Computed values

Task: estimate the r²SCAN result for Rh3SrSi2 in No. 191.
Answer: conventional cell volume (6 atoms) 100.0 Å³ and volume per atom 16.67 Å³

Q: What does r²SCAN give for LaRb2SbSe4 in No. 8?
A: The unit cell volume is 528.5 Å³ and the number of formula units Z is 2.

Q: What does PET-OMat-S (machine-learned potential) give for Pd3Ni in No. 65?
A: The volume of the unit cell (8 atoms) is 114.5 Å³ and the volume per atom is 14.32 Å³.

Task: estimate the r²SCAN result for Zn2KBO3Cl2 in No. 155.
Answer: unit-cell volume (hexagonal axes, 27 atoms) 559.5 Å³ and volume per atom 20.72 Å³

Task: estimate the DFT-LDA result for Li2CdSiTe4 in I-42m.
Answer: conventional cell volume 455.9 Å³, number of formula units Z 2 and volume per atom 28.49 Å³

Task: estimate the GGA-PBEsol result for Co2MoW2Si4 in No. 156.
Answer: cell volume (9 atoms) 131.8 Å³ and volume per atom 14.64 Å³

Q: What does r2SCAN-L give for hcp Cu?
A: The volume of the conventional unit cell is 23.59 Å³, the number of atoms in the cell is 2 and the volume per atom is 11.80 Å³.

Task: estimate the r²SCAN result for PdMnSb6 in No. 12.
Answer: unit cell volume (Z = 4) 860.2 Å³

Q: What does r²SCAN give for Pd2SbTe in No. 187?
A: The unit cell volume (4 atoms) is 85.04 Å³ and the volume per atom is 21.26 Å³.

Task: estimate the r2SCAN+SOC result for Mo2W2Nb3 in No. 166.
Answer: unit-cell volume (hexagonal axes) 347.7 Å³ and number of atoms in the cell 21

Q: What does GGA-PBEsol give for Li4Sr3SnSiN6 in Cm?
A: The cell volume (30 atoms) is 395.6 Å³.

Q: What does r²SCAN give for HfSrP2 in No. 166?
A: The volume of the unit cell (hexagonal axes, Z = 3) is 272.8 Å³.

Task: estimate the r²SCAN result for GeSi6C7 in No. 160.
Answer: unit-cell volume (hexagonal axes) 443.2 Å³, number of atoms in the cell 42 and volume per atom 10.55 Å³

Task: estimate the GGA-PBEsol result for V3HfO8 in No. 6.
Answer: unit cell volume 196.4 Å³ and number of formula units Z 1

Task: estimate the MEAM (force field) result for Mn2Fe3Co2 in Cm (remark: doubtful: this method may have relaxed the cell to another structure than the given one).
Answer: volume of the unit cell (14 atoms) 163.7 Å³

Q: What does r²SCAN give for BeCaPF in No. 166?
A: The unit cell volume (hexagonal axes, 24 atoms) is 362.2 Å³.

Task: estimate the rigid-ion Morse (force field) result for n = 2 Ruddlesden–Popper Ti2Sr3O7.
Answer: volume of the unit cell 315.0 Å³ and number of formula units Z 2

Task: estimate the r2SCAN+D3(BJ) result for Pt3HfS6Se2 in No. 156.
Answer: volume of the unit cell 243.3 Å³ and number of formula units Z 1

Task: estimate the r²SCAN result for Mo3Bi10O24 in No. 5.
Answer: cell volume V 1166 Å³ and number of formula units Z 2

Q: What does r²SCAN give for TaAgO3 in No. 167?
A: The unit cell volume (hexagonal axes) is 363.6 Å³, the number of formula units Z is 6 and the volume per atom is 12.12 Å³.

Task: estimate the r²SCAN result for Ga3Rh2Mn in No. 164.
Answer: cell volume 83.46 Å³ and number of formula units Z 1

Q: What does EAM (force field) give for Al5PtCo in No. 8?
A: The conventional cell volume (Z = 2) is 211.6 Å³ and the volume per atom is 15.11 Å³.

Q: What does r²SCAN give for Rh2Ni2LaGe in No. 65?
A: The volume of the unit cell (12 atoms) is 189.8 Å³.

Task: estimate the r2SCAN+rVV10 result for SnAuHgCuTe3S in No. 8.
Answer: conventional cell volume 917.4 Å³ and number of atoms in the cell 32